Calculated properties

rigid-ion Morse (force field) predicts that GeTiO4 [I41md] has a volume of the unit cell (24 atoms) of 238.2 Å³ and a volume per atom of 9.927 Å³.

HSE predicts that YRuGa [P6̄2m] has a cell volume (9 atoms) of 165.2 Å³.

GGA-PBEsol predicts that titanium disulphide [Pa3̄] has a volume of the unit cell of 208.4 Å³ and a number of formula units Z of 4.

r²SCAN predicts that DyIrGe [Pnma] has a unit cell volume of 222.5 Å³ and a number of formula units Z of 4.

r²SCAN predicts that CrCo₄ [I4/m] (remark: doubtful) has a cell volume of 111.7 Å³ and a number of atoms in the cell of 10.

r²SCAN predicts that Sr₂VInAl₂S₈ [P4̄2m] has a unit cell volume (Z = 1) of 348.2 Å³.

r²SCAN gives MgGa [C2/m] a cell volume (Z = 4) of 151.2 Å³.

AM05 gives PtGe [P63/mmc] a unit cell volume of 67.35 Å³, a number of formula units Z of 2 and a volume per atom of 16.84 Å³.

MACE-MPA-0 (machine-learned potential) predicts that SnSiGe2 [R3m] has a unit cell volume (hexagonal axes) of 303.1 Å³, a number of formula units Z of 3 and a volume per atom of 25.26 Å³.

r²SCAN+rVV10 predicts that Cs4Na5Sb3 [P-43m] has a unit cell volume of 496.8 Å³ and a number of formula units Z of 1.

r²SCAN gives TiMn₅Rh₆ [Cmmm] a unit cell volume (Z = 2) of 337.2 Å³.

r²SCAN+rVV10 gives Ti3InN [Pm-3m] a cell volume V (5 atoms) of 73.15 Å³.

r²SCAN gives wurtzite indium mononitride [P6₃mc] a unit-cell volume of 62.37 Å³, a number of atoms in the cell of 4 and a volume per atom of 15.59 Å³.

GGA-PBE gives Cd4Se3Te [R-3m] a unit cell volume (hexagonal axes) of 605.4 Å³, a number of formula units Z of 3 and a volume per atom of 25.23 Å³.

r²SCAN gives MoCrAl₄ [Pmmm] a unit cell volume (Z = 1) of 90.18 Å³.

GGA-PBEsol predicts that Cs₂SiAs₂ [Ibam] has a unit cell volume (20 atoms) of 697.5 Å³.

PET-OMAD-S (machine-learned potential) gives ZnHgTe₂ [R3m] a cell volume (hexagonal axes) of 374.6 Å³ and a number of atoms in the cell of 12.

r²SCAN gives Na₉Ir₂O₉ [P1̄] a unit cell volume of 269.4 Å³ and a number of atoms in the cell of 20.

r²SCAN gives Zn16S15Br [I-43m] a unit cell volume (64 atoms) of 1287 Å³.

r²SCAN gives perovskite strontium cobaltate a unit cell volume of 55.00 Å³, a number of atoms in the cell of 5 and a volume per atom of 11.00 Å³.

MACE-MPA-0 (machine-learned potential) predicts that Ba₄BiAsSb₂O₁₂ [I4/mmm] has a cell volume (40 atoms) of 618.3 Å³.

r²SCAN+rVV10 gives K₃GdF₆ [P2₁/m] a unit cell volume of 316.2 Å³ and a number of atoms in the cell of 20.

r²SCAN predicts that Co₄P [P4̄2₁c] has a conventional cell volume (Z = 2) of 111.1 Å³.

r²SCAN gives GeC₃O₈ [C2] a volume of the unit cell (24 atoms) of 211.8 Å³.

r²SCAN gives K₂Y₄(CN₂)₇ [C2/m] a unit cell volume (54 atoms) of 738.2 Å³.

r²SCAN gives YRhSi [Pnma] a cell volume V (Z = 4) of 215.8 Å³ and a volume per atom of 17.98 Å³.

HSE predicts that CsKNa₂Se₂ [P2₁/m] has a cell volume V of 380.1 Å³ and a number of atoms in the cell of 12.

r²SCAN predicts that Co₃NiAs₁₂ [R3̄] has a unit cell volume (hexagonal axes, Z = 3) of 837.6 Å³.

r²SCAN+rVV10 gives CuBS2 [I-42d] a volume of the unit cell (Z = 4) of 223.0 Å³.

r²SCAN predicts that La₃InGe [Fmmm] has a unit cell volume of 1199 Å³ and a number of atoms in the cell of 40.

r²SCAN gives Cs5NiPt3 [P-62m] a unit cell volume (Z = 1) of 361.8 Å³ and a volume per atom of 40.20 Å³.

r²SCAN gives La4InSi [P21/m] a unit cell volume (12 atoms) of 379.4 Å³ and a volume per atom of 31.62 Å³.